Computed values

r2SCAN+U predicts that LiNbO3-type MnSnO3 has a conventional cell volume (hexagonal axes, Z = 6) of 354.6 Å³ and a volume per atom of 11.82 Å³.
r²SCAN predicts that Mn in R3c, rhombohedral has a conventional cell volume (hexagonal axes, 24 atoms) of 343.2 Å³ and a volume per atom of 14.30 Å³.
HSE06 predicts that chalcopyrite CdGeAs2 has a conventional cell volume (16 atoms) of 405.0 Å³.
PET-OMat-S (machine-learned potential) gives SrMoAsO6 in P312, trigonal a conventional cell volume of 125.4 Å³ and a number of formula units Z of 1.
r²SCAN gives Hf2OSe in R3m a conventional cell volume (hexagonal axes) of 184.2 Å³ and a number of atoms in the cell of 12.
r²SCAN gives In2Ga2Al2Sb5As in Pm, monoclinic a conventional cell volume (Z = 1) of 360.0 Å³ and a volume per atom of 30.00 Å³.
PBE+D3(BJ) gives Mo2SeTe3 in P3m1 a conventional cell volume of 137.8 Å³, a number of formula units Z of 1 and a volume per atom of 22.96 Å³.
PBE gives cubic YSn3 a conventional cell volume (4 atoms) of 105.4 Å³.
SevenNet-l3i5 (machine-learned potential) predicts that Ag2CuSnSe4 in I-4, tetragonal has a conventional cell volume (Z = 2) of 423.9 Å³ and a volume per atom of 26.50 Å³.
r²SCAN predicts that bcc Ti has a conventional cell volume of 34.41 Å³ and a number of atoms in the cell of 2.
LDA gives MgAg2TiSe4 in I-4, tetragonal a conventional cell volume (Z = 2) of 390.2 Å³ and a volume per atom of 24.38 Å³.
r²SCAN gives wurtzite CuH a conventional cell volume of 31.64 Å³ and a number of formula units Z of 2.